Ru6GeAs (R-3m, rhombohedral)
functional: DFT-LDA
unit cell volume (hexagonal axes, 24 atoms): 326.6 Å³

barium lanthanum indium selenide (BaLa2In2Se7) (Pbam, orthorhombic)
functional: r2SCANh
unit cell volume (Z = 2): 672.5 Å³

intermetallic Pt5Au (P4/mmm, tetragonal)
functional: HSE
unit-cell volume: 93.26 Å³
number of atoms in the cell: 6
volume per atom: 15.54 Å³

GaSbSSe3 (P1, triclinic)
functional: PBE0
conventional cell volume (Z = 1): 180.1 Å³

iron germanide (Fe5Ge) (P-3m1, trigonal)
functional: optPBE-vdW
unit cell volume: 70.79 Å³
number of atoms in the cell: 6
volume per atom: 11.80 Å³

intermetallic CeSn (P63/mmc, hexagonal)
functional: GGA-PBEsol
unit cell volume (4 atoms): 126.5 Å³
volume per atom: 31.63 Å³

Bi2O2Te (I4/mmm)
functional: TM
unit cell volume: 199.7 Å³
number of atoms in the cell: 10

delafossite CuAlO2 (R-3m)
functional: MACE-MPA-0 (machine-learned potential)
volume of the conventional unit cell (hexagonal axes): 123.8 Å³
number of formula units Z: 3
volume per atom: 10.32 Å³